DFT results

With r2SCAN, we obtain for a neutral P vacancy in V2CP MAX phase [P63/mmc] (P-rich) a formation energy before geometry optimization of 2.23 eV and a net moment change of 0.0 Bohr magnetons. Calculations on BaZnFeF7 [P21/c] with r²SCAN+U yield a magnetization M of 0.0 μ_B/atom. With r²SCAN+rVV10, we obtain for Mg2MnI6 [C2/m] (lattice fixed to that of Mg2CaI6) a mean distance to the closest neighbouring atom of 2.947 Å and a ⟨d⟩ from the Mn site to its 6 NNs of 2.940 Å. With r2SCAN, we obtain for LuP3O9 [Cc] a maximum longitudinal piezoelectric coefficient e33* of 0.16 C/m², a maximum longitudinal piezoelectric coefficient d33* of 3.0 pC/N, a maximum shear piezoelectric response d_shear of 4.3 pC/N, an abs(dh) of 3.7 pC/N, a highest longitudinal piezoelectric coefficient g of 62.1 mV m/N and a maximum thickness-mode electromechanical coupling coefficient k_t² of 1.0 %. Calculations on C10H12BrNO3 [P2_1] with r²SCAN+rVV10 yield an effective mass of holes at 10° to the ab-plane normal of 7.2 m_e, a hole mass along the b-axis of 13 m_e and a hole band mass in a direction inclined at 10° to [100] of 22 m_e. With r²SCAN+rVV10, we obtain for Ca2BiAt [R-3m] a bismuth 6s occupation number per atom of 1.8, an occupied Bi 6s band centre relative to the VBM of -9.71 eV, a bismuth 6p occupation number per atom of 5.0, an occupied Bi 6p band centre relative to the VBM of -1.03 eV, an astatine 6p occupation number per atom of 5.7 and an occupied At 6p band centre relative to the VBM of -3.80 eV. With r2SCAN, we obtain for MnP-type ZrTe [Pnma] (at 300 K) (remark: metallic, and in good metals electrons carry most of the heat; the lattice part leaves out scattering by electrons, so may be too high) a Wiedemann–Franz electronic thermal conductivity at room temperature of 9.1 W/(m·K), a phononic part of the thermal conductivity of 7.1 W/(m·K), a lattice contribution to thermal conductivity in the isotopically pure limit of 7.4 W/(m·K), a polycrystalline lattice thermal conductivity (100 nm grain size) of 4.9 W/(m·K), a lattice contribution to the thermal diffusivity of 4.4 mm²/s, a ρc_v of 1.60 MJ/(m³ K) and an anharmonic linewidth/frequency (heat-capacity-weighted, %) of 0.72. Calculations on the (101) surface of FeSn2 [I4/mcm] with r2SCAN yield a work function φ of 4.3 eV. Calculations on CaAg2Sb2 [Cmcm] with r2SCAN yield a DOS at EF of 0.37 per eV per atom. Calculations on Ba3MgUS6 [R-3c] (at 600 K) with r²SCAN+rVV10 yield a lattice thermal conductivity κL of an individual 100 nm crystallite along the a axis of 0.81 W/(m·K), an intragranular κ_lat along the b axis (grain size 100 nm) of 0.81 W/(m·K) and a phonon thermal conductivity in the c direction inside one 100 nm grain of 1.1 W/(m·K). Calculations on a substitutional F impurity at the Te site in ordered ZnTe0.2Se0.8 [I-4m2] with r²SCAN with HSE06 band edges yield a (+/−) CTL above the VBM of 1.40 eV and a (+/−) CTL below the CBM of 0.67 eV. With r2SCAN, we obtain for WRe8Ru [Amm2] a formation enthalpy of 0.0 eV/atom.